crystal, symmetry, functional, static k value
CsDyCdTe3, Cmcm, r²SCAN and r²SCAN+rVV10, 11.8